Simulation summary

We ran DFT (r2SCAN) on AcAsOSe2 (P21/m) and found that its total magnetic moment per atom is 0.0 Bohr magnetons per atom.
We ran DFT-PBE on AgAsS2 (P21/c) and found that its total magnetic moment per atom is 0.0 Bohr magnetons per atom.
We ran DFT-PBE on Fe7BC2 (Cmc21) and found that its total magnetic moment per atom is 1.2 Bohr magnetons per atom.
We ran r2SCAN+rVV10 on TaTcTe4 (Pmmn) and found that its total magnetic moment per atom is 0.0 Bohr magnetons per atom.